Formula, Space group, Functional, Result, experiment
RbNpTiO₅, C2/c, r2SCAN shifted to the HSE06 gap, long-wavelength index of refraction 1.96; ε_inf 3.83; optical constant n at 589 nm 2.02; birefringence in the long-wavelength limit 0.137; Δn(589 nm) 0.182; photon energy at which the direct absorption coefficient reaches 1 μm⁻¹ 2.98 eV, -
h-WO₃, P6₃/mcm, r2SCAN shifted to the HSE06 gap, long-wavelength index of refraction 2.20; ε_inf 4.86; optical constant n at 589 nm 2.32; birefringence in the long-wavelength limit 0.117; Δn(589 nm) 0.169; photon energy at which the direct absorption coefficient reaches 1 μm⁻¹ 3.46 eV, "WO3 (P21/c): refractive index = 2.5 (single crystal, 298 K, mean of principal indices, modified Chaulnes method), electronic permittivity = 5 (300 K), size of the birefringence = 0.42 (single crystal, 298 K, maximum birefringence, modified Chaulnes method)"
CsKSiSe3, C2/m, r2SCAN+rVV10 shifted to the HSE06 gap, long-wavelength index of refraction 2.03; ε_inf 4.13; optical constant n at 589 nm 2.11; birefringence in the long-wavelength limit 0.117; Δn(589 nm) 0.141; V-number 17, -
MgV4S8, P-1, r2SCAN shifted to the HSE06 gap, long-wavelength index of refraction 3.41; ε_inf 11.6; optical constant n at 589 nm 3.70; birefringence in the long-wavelength limit 0.942; Δn(589 nm) 1.236; photon energy at which the direct absorption coefficient reaches 1 μm⁻¹ 1.11 eV, -
MnP₄O₁₂, C2/c, r2SCAN+U shifted to the HSE06 gap, long-wavelength index of refraction 1.83; ε_inf 3.35; optical constant n at 589 nm 1.93; birefringence in the long-wavelength limit 0.124; Δn(589 nm) 0.181; photon energy at which the direct absorption coefficient reaches 1 μm⁻¹ 2.13 eV, -
K₂PbPuSe₄, P2/m, r2SCAN+rVV10 shifted to the HSE06 gap, long-wavelength index of refraction 2.72; ε_inf 7.42; optical constant n at 589 nm 2.54; birefringence in the long-wavelength limit 0.524; Δn(589 nm) 0.138; photon energy at which the direct absorption coefficient reaches 1 μm⁻¹ 1.04 eV, -
CsRbSnS₃, C2/m, r2SCAN+rVV10 shifted to the HSE06 gap, long-wavelength index of refraction 1.97; ε_inf 3.89; optical constant n at 589 nm 2.05; birefringence in the long-wavelength limit 0.110; Δn(589 nm) 0.127; V-number 17, -
LaYH₂I₄, P6̄m2, r2SCAN+rVV10 shifted to the HSE06 gap, long-wavelength index of refraction 2.25; ε_inf 5.06; optical constant n at 589 nm 2.35; birefringence in the long-wavelength limit 0.017; Δn(589 nm) 0.026; V-number 18, -
B6Sb, R-3m, r2SCAN shifted to the HSE06 gap, long-wavelength index of refraction 2.80; ε_inf 7.81; optical constant n at 589 nm 2.93; birefringence in the long-wavelength limit 0.094; Δn(589 nm) 0.136; V-number 18, -
BaSm2O4, Pnma, r2SCAN shifted to the HSE06 gap, long-wavelength index of refraction 1.98; ε_inf 3.91; optical constant n at 589 nm 2.01; birefringence in the long-wavelength limit 0.031; Δn(589 nm) 0.033; V-number 39, -
KPb₂CuF₈, P1̄, r2SCAN shifted to the HSE06 gap, long-wavelength index of refraction 1.95; ε_inf 3.80; optical constant n at 589 nm 1.23; birefringence in the long-wavelength limit 0.403; Δn(589 nm) 1.120; photon energy at which the direct absorption coefficient reaches 1 μm⁻¹ 1.34 eV, -
Ba₂Be₂PuO₆, R3̄m, r2SCAN shifted to the HSE06 gap, long-wavelength index of refraction 1.89; ε_inf 3.57; optical constant n at 589 nm 1.93; birefringence in the long-wavelength limit 0.041; Δn(589 nm) 0.049; V-number 29, -
VO₂, P2₁/c, r2SCAN+U shifted to the HSE06 gap, long-wavelength index of refraction 2.72; ε_inf 7.38; optical constant n at 589 nm 3.33; birefringence in the long-wavelength limit 0.319; Δn(589 nm) 0.702; photon energy at which the direct absorption coefficient reaches 1 μm⁻¹ 2.11 eV, "VO2 (phase not stated): refractive index = 3.24 (at 1550 nm, semiconducting (insulating) phase); VO2 (semiconducting (low-temperature), P21/c): electronic permittivity = 10 (along c, 298 K, c axis of the rutile cell, infrared oscillator fit)"
Na₂CeN₂, P3̄m1, r2SCAN+rVV10 shifted to the HSE06 gap, long-wavelength index of refraction 2.52; ε_inf 6.34; optical constant n at 589 nm 2.77; birefringence in the long-wavelength limit 0.272; Δn(589 nm) 0.381; V-number 6.3, -
Pr(OH)2Cl, P21/m, r2SCAN shifted to the HSE06 gap, long-wavelength index of refraction 1.81; ε_inf 3.26; optical constant n at 589 nm 1.83; birefringence in the long-wavelength limit 0.020; Δn(589 nm) 0.020; V-number 50, -
SrMn₃(CO₃)₄, R32, r2SCAN+U shifted to the HSE06 gap, long-wavelength index of refraction 1.70; ε_inf 2.90; optical constant n at 589 nm 1.72; birefringence in the long-wavelength limit 0.182; Δn(589 nm) 0.194; V-number 50, -